Computed values

Y2AuZn7 in No. 115 by DFT-r2SCAN → mean Bader charge (Y) 1.73 e, mean Bader charge (Au) -1.12 e, mean Bader charge (Zn) -0.33 e